InPoBr (space group Pmmn); DFT (r2SCAN); total magnetic moment per formula unit 0.00 μB
Pd3BaGe2 (space group Imma); DFT (r2SCAN); total spin moment per formula unit 0.00 μB
Tc3Sr2BaO9 (space group I4/mmm); hybrid DFT (HSE06); total spin moment 0.00 μB/formula unit
Pu3CaCs2O12 (space group P-1); r2SCAN+U; magnetic moment 2.00 μB/formula unit